Calculated properties

At the AFQMC on cohesion (with the RPA's size correction) level, CaPo [Fm-3m] shows an auxiliary-field QMC cohesive energy E_coh of 3.772 eV/atom and a correlation fraction of the cohesive energy (E_coh^corr/E_coh) of 33 %.